Calculated properties

Compound	Symmetry	Theory	Remark	Result
Al3 Ir2 Ni1 Sc1 Zr2	Amm2	r2SCAN	-	cell volume 301.0 Å³; number of atoms in the cell 18; volume per atom 16.72 Å³
B1 Hf4 N1 O2	P2/m	MACE-MPA-0 (machine-learned potential)	-	conventional cell volume 98.55 Å³; number of atoms in the cell 8
Sr2Ag5Ga2	P4/mmm	r2SCAN	-	volume of the unit cell (Z = 1) 200.3 Å³
K1 Pd1 Sb2	R3m	r2SCAN+rVV10	-	volume of the unit cell (hexagonal axes) 343.3 Å³; number of atoms in the cell 12
Hf7 O16 Pb2	R-3	SevenNet-0 (machine-learned potential)	-	cell volume V (hexagonal axes, Z = 3) 963.1 Å³
Al1 Ba1 In1 Si1	Cmcm	r2SCAN	-	unit cell volume 420.2 Å³; number of formula units Z 4; volume per atom 26.26 Å³
Al1 Cu1 Ga1 Hf1	Pmmm	PBEsol	-	unit cell volume (Z = 1) 61.94 Å³
lithium thioantimonate	P-43m	PBE	-	unit cell volume 235.9 Å³; number of formula units Z 1
Ni7 V1	Amm2	r2SCAN+rVV10	-	cell volume V (16 atoms) 168.4 Å³
L12 VIr3	-	PBEsol	-	volume of the unit cell (4 atoms) 54.65 Å³; volume per atom 13.66 Å³
Ba3HgTa2O9	P-3m1	HSE06	-	cell volume 222.2 Å³; number of atoms in the cell 15
O1-nickel dioxide	-	r2SCAN+U+rVV10	-	cell volume 28.89 Å³; number of formula units Z 1; volume per atom 9.630 Å³
SrRu2GaAs	I4mm	PBEsol	doubtful: it relaxed to a cell whose proportions differ from the given one's by over 8%	cell volume V 187.8 Å³; number of formula units Z 2
Cu1 Pt5	Cmmm	MACE-MPA-0 (machine-learned potential)	-	conventional cell volume (12 atoms) 180.4 Å³; volume per atom 15.04 Å³
Ag1 O2 Ti1	C2/m	r2SCAN+U	-	unit-cell volume (160 atoms) 2149 Å³; volume per atom 13.43 Å³
Cr1 Pt7	Fm-3m	PBEsol	-	volume of the unit cell 472.8 Å³; number of formula units Z 4
Mn1 Pt2 Ta1	P4/mmm	r2SCAN	-	unit cell volume (Z = 1) 60.20 Å³
Ga2O3	P63/mmc	PET-MAD-S 1.6 (machine-learned potential)	-	unit cell volume 102.0 Å³; number of atoms in the cell 10
trinickel diarsenide	Pnma	PBEsol	-	unit cell volume 256.2 Å³; number of atoms in the cell 20; volume per atom 12.81 Å³
TiZrN2	P4/mmm	r2SCAN	-	unit cell volume 43.81 Å³; number of formula units Z 1
LiCu2P2	I4/mmm	PBEsol	-	unit cell volume 139.3 Å³; number of formula units Z 2; volume per atom 13.93 Å³
rock-salt NbC	Fm-3m	BLYP	-	cell volume (Z = 4) 93.51 Å³; volume per atom 11.69 Å³
tantalum(V) oxide	Cmmm	PBEsol	-	unit-cell volume 193.5 Å³; number of formula units Z 2
Fe2 Pt3 Rh4	P-1	r2SCAN	-	conventional cell volume 126.5 Å³; number of atoms in the cell 9; volume per atom 14.06 Å³
RuNi	R-3m	LAK	-	unit cell volume (hexagonal axes) 76.42 Å³; number of atoms in the cell 6
β-molybdenum disilicide	P6422	PBEsol	-	volume of the unit cell 119.4 Å³; number of atoms in the cell 9
Hf2ZnN	Cmcm	r2SCAN	-	unit cell volume 239.4 Å³; number of formula units Z 4; volume per atom 14.96 Å³
Ga3 Ni5 Sc4	Pm	PBE	-	unit cell volume (12 atoms) 186.0 Å³
β-WB	Cmcm	LDA	-	unit cell volume (8 atoms) 80.48 Å³
Au8 Hf2 Zn1	Immm	SevenNet-0 (machine-learned potential)	-	conventional cell volume (Z = 2) 409.8 Å³; volume per atom 18.63 Å³
H2 Na2 O7 P2	Fddd	r2SCAN	-	unit cell volume (Z = 16) 2286 Å³
Cd1 Hg2 S5 Zn2	I-4m2	MACE-MPA-0 (machine-learned potential)	-	unit cell volume (20 atoms) 479.7 Å³